Computed values

SrAg2Al2 in P4/nmm; DFT (r2SCAN); bulk modulus K 63 GPa
Sr2Pt3AgAl4 in P-4m2; DFT (r2SCAN); modulus of elasticity in shear 25.0 GPa; modulus of elasticity 69.1 GPa; Poisson's ratio 0.38; density 8.03 g/cm^3; B 96.5 GPa; universal anisotropic index 0.81
AlBe₂LiS₄ in I4̄; evGW0; calculated E_gap 5.21 eV
C₃H₁₁MnNO₈P₂ in P1̄; r2SCAN+U+rVV10; modulus of the manganese nuclear quadrupole coupling e²Qq/h 21.4 MHz; highest NQR transition frequency for Mn 5.73 MHz
CdBiKCl₆ in P3̄1c; r2SCAN+rVV10 shifted to the HSE06 gap; long-wavelength refractive index 1.84; high-frequency dielectric constant 3.40; optical constant n at 589 nm 1.89; birefringence in the long-wavelength limit 0.034; Δn at 589 nm 0.038; constringence 24
IrTe₂ in P1̄; DFT (r2SCAN); photon-energy span of the hyperbolic band 0.08 eV; metric chroma (C*) 1; CIELAB lightness 76; colour coordinate a* 1; CIELAB yellow-blue coordinate b* -1; minimum ħω_p over polarizations 2.08 eV
Ga₂Ag₆Mg in C2/m; DFT (r2SCAN); L* (CIELAB colour) 88; CIELAB a* 0.00; CIE b* 3; chroma (C*ab) 3
Ag4Zn3Ga in P4/mmm; DFT (r2SCAN); width of the hyperbolic region 0.00 eV; average interband ε₂ between 800 and 2500 nm 28
ordered GaSb₀.₁₂₅As₀.₈₇₅ in F4̄3m, neutral Va_Sb, Sb-rich limit; DFT (r2SCAN); formation energy without structural relaxation 3.32 eV
AgBa₂Si in Amm2; DFT (r2SCAN); magnetization 0.062 T; electron spin polarisation at εF 16 %
LiCmP₄O₁₂ in C2/c; DFT (r2SCAN); volume 12.7 Å3/atom
Ga₂Cu₄Sc₃ in P3̄m1; DFT (r2SCAN); plasma frequency ωp 3.51 eV; √⟨v_F²⟩ 4.67 ×10⁵ m/s; electrical resistivity times electron MFP 19.3 ×10⁻¹⁶ Ω m²; lowest plasma frequency ωp 3.37 eV; plasma frequency along the direction where it is highest 3.76 eV; electrical resistivity times electron mean free path (ρ·λ) for transport along the best axis 18.2 ×10⁻¹⁶ Ω m²
C₂₈H₂₈N₂Ni₂O₁₄ in P1̄; r2SCAN+rVV10 shifted to the HSE06 gap; refractive index at 589 nm at 40° to the c axis 1.54; refractive index at 589 nm for light polarized at 25° to a 1.88; n(589 nm) at 32° from the b axis 1.98
NdLa₂Tl₃Te₆ in C2/m; r2SCAN+rVV10; electron DOS effective mass 2.0 m_e; conduction band effective density of states Nc at room temperature 7.3e+19 cm^-3; energy separation to the next conduction band 0.11 eV; hole effective mass mp* 0.27 m_e; valence-band density-of-states effective mass 0.26 m_e; effective valence band density of states (300 K) 3.4e+18 cm^-3
Ti₂NaSbO₆ in P4mm; DFT (r2SCAN); effective hole mass parallel to the ab plane 0.52 m_e; mh* (∥ c) 1.2 m_e
RuSiO4 in I-4; DFT (r2SCAN); density 3.33 g/cm^3; formation energy with respect to competing phases 546 meV per atom; E_coh 5.28 eV per atom